DFT results

We ran PBE on Hf2(CN2)N2 (P-3m1) and found that its density ρ is 8.05 g cm⁻³, its formation energy ΔEcp relative to the most competing phases is -17 meV atom⁻¹ and its cohesive energy Ec is 7.04 eV/atom. As measured, CuAlO2 (CsCl2I type, R-3m) at ambient pressure has a = 2.87, c = 16.98 Å. As measured, CuAlO2 (delafossite, R-3m) at ambient pressure has a density of 5.06 g/cm³. We ran PBEsol on delafossite CuAlO2 (R-3m) (under an applied pressure of 2 GPa) and found that its cell length a is 2.837 angstrom, its c-axis length is 16.90 angstrom, its density ρ is 5.182 g cm⁻³, its mean distance to the closest neighbouring atom is 1.863 angstrom, its shortest center-to-vertex distance in the Cu coordination polyhedron is 1.851 angstrom and its maximum first-shell bond length around copper is 1.851 angstrom. We ran PBE on Pb2S5O6(SO4) (P1) and found that its density ρ is 3.67 g cm⁻³, its formation energy ΔEcp relative to the most competing phases is 41 meV atom⁻¹ and its cohesive energy Ec is 4.17 eV/atom. We ran RPBE+D3 on a sheet of AuSbS2 (P4mm) (3 layers) (remark: doubtful) and found that its vacuum work function is 4.90 eV. We ran r²SCAN on Ti5Se4 (I4/m) and found that its density ρ is 5.63 g cm⁻³, its formation energy ΔEcp relative to the most competing phases is -14 meV atom⁻¹, its cohesive energy Ec is 4.90 eV/atom and its density of states at the Fermi level is 0.74 per eV per atom. When B2AsSb (P-4m2) is calculated with PBE+D4 (remark: without LO-TO splitting), the highest phonon wavenumber at q = 0 (without LO–TO splitting) is 682 cm⁻¹. We ran PBEsol on HfZrZnN (Cmcm) and found that its phonon-limited TCR at 300 K is 0.38 % per K. We ran PET-OMat-S (machine-learned potential) on LaZn (Pm-3m) (-1.5% biaxial strain in the (110) plane, other dimensions held) (remark: without LO-TO splitting) and found that its highest phonon wavenumber at q = 0 (without LO–TO splitting) is 124 cm⁻¹. We ran GFN1-xTB (tight binding) on GeSi7C8 (R3m) and found that its conduction-band effective mass is 0.62 m₀. When SbPO4 (P21/m) is calculated with HSE06, the calculated band gap Eg is 5.24 eV. We ran PBEsol on ZrWN (P3m1) and found that its N(E) within ~0.2 eV of EF is 0.312 states/eV per atom, its average band velocity magnitude at EF is 6.296 10⁵ m/s, its G_VRH is 125.2 GPa, its E_VRH is 321.3 GPa, its C11 is 430.4 GPa and its C12 is 110.7 GPa. When NaAlTe2 (I4/mcm) is calculated with r2SCAN+rVV10, the density ρ is 4.42 g cm⁻³, the formation energy ΔEcp relative to the most competing phases is -5 meV atom⁻¹ and the cohesive energy Ec is 3.28 eV/atom.